Calculated properties

We ran DFT-r2SCAN on CeCuOTe (space group P2$_1$/m) and found that its ΔE$_f$ is -2.02 eV per atom. We ran DFT-HSE06 on GdUSe$_4$ (space group Imm2) and found that its computed electronic band gap is 0.00 eV. When Rb$_2$CuTaSe$_4$ (space group Fddd) is calculated with r²SCAN+rVV10, the modulus of elasticity in shear is 8 GPa and the tensile modulus is 21 GPa. We ran DFT-r2SCAN on Zr2Pt (space group Pnma) and found that its atomic volume is 20.9 Å^3/atom. We ran HSE12s on Hg2Ag3 (space group C2/m) and found that its softest optical mode frequency at q = 0 (negative if unstable) is 59.53 1/cm. We ran DFT-r2SCAN on CuIn$_3$ (space group P3m1) and found that its cell length a is 3.331 Å, its lattice parameter c is 27.82 Å, its density ρ is 7.602 g/cm3, its ⟨d$_{NN}$⟩ is 2.916 Å and its minimum Cu–neighbor distance d$_{min}$ is 2.719 Å. We ran DFT-r2SCAN on LaSc$_2$Si$_4$ (space group Immm) (-1% equibiaxial strain in (001)) and found that its atomic volume is 19.3 Å^3/atom. When Ca$_3$Au (space group P2$_1$/m) is calculated with DFT-r2SCAN, the 3d-projected local density of states at the Fermi level per eV per calcium atom is 0.67 and the 5d-projected local density of states at the Fermi level per eV per gold atom is 0.032. We ran DFT-PBEsol on RbKSb2S4 (space group No. 5) and found that its hole effective mass (harmonic mean over directions) is 1.104 m_0, its polycrystalline shear modulus in the Voigt-Reuss-Hill approximation is 8.11 GPa, its E$_{Hill}$ is 20.88 GPa, its Poisson's ratio (Voigt–Reuss–Hill average) is 0.288 and its polycrystalline longitudinal sound velocity is 2.834 km/s. We ran DFT-r2SCAN on Ba2SrIn2 (space group P4/mbm) and found that its occupation n_5p per Ba atom is 6.0, its barium 5p band centre (filled states only, Fermi level at zero) is -14.18 eV, its occupation n_5s per In atom is 1.6, its indium 5s band centre (filled states only, Fermi level at zero) is -5.01 eV, its occupation n_5p per In atom is 2.9 and its indium 5p band centre (filled states only, Fermi level at zero) is -1.01 eV. We ran DFT-r2SCAN on Ca$_3$IrGa$_2$ (space group Pnma) and found that its mean atoms-in-molecules (AIM) basin volume for Ca is 16.2 Å³, its mean atoms-in-molecules (AIM) basin volume for Ir is 34.1 Å³ and its mean atoms-in-molecules (AIM) basin volume for Ga is 36.1 Å³. We ran DFT-HSE06 on Na3AlAs2 (space group Ibam) and found that its computed direct gap E$_g$^dir is 1.75 eV and its computed band-gap energy (incl. SOC) is 1.64 eV. We ran DFT-r2SCAN on Ru$_2$NbAl (space group Fm$\bar{3}$m) and found that its spectral reflectance R(λ) at 450 nm is 58 %, its spectral reflectance R(λ) at 550 nm is 54 %, its spectral reflectance R(λ) at 633 nm is 53 % and its spectral reflectance R(λ) at 650 nm is 53 %. We ran r²SCAN+SOC on holes in the valence band of InS (space group R$\bar{3}$m) and found that its Seebeck coefficient α for a doping density of 1e+18/cm³ at 300 K is 467 μV K⁻¹, its Seebeck coefficient α for a doping density of 1e+19/cm³ at 300 K is 272 μV K⁻¹, its Seebeck coefficient α for a doping density of 1e+20/cm³ at 300 K is 104 μV K⁻¹ and its Seebeck coefficient α for a doping density of 1e+21/cm³ at 300 K is 25 μV K⁻¹. When Rb$_2$MgHgF$_6$ (space group Fm$\bar{3}$m) is calculated with vdW-DF-cx, the softest optical mode frequency at q = 0 (negative if unstable) is 21.95 1/cm. We ran r²SCAN+rVV10 on C$_6$H$_{10}$NNaO$_9$S (space group P$\bar{1}$) and found that its Pugh's ductility index (B/G) is 2.28, its speed of longitudinal sound waves is 4.45 km/s, its transverse speed of sound is 2.34 km/s, its average sound velocity is 2.61 km/s, its Θ$_D$ is 371 K and its glass limit of κ$_{lat}$ is 1.2 W/m·K.